Computed values

* Ca₂Mg₁₅In₂ (R-3m): r2SCAN number of interstitial electrons per formula unit 11.78
* Cs₈Br₄Cl₃ (C2/m): r²SCAN+rVV10 number of interstitial electrons per formula unit 0.38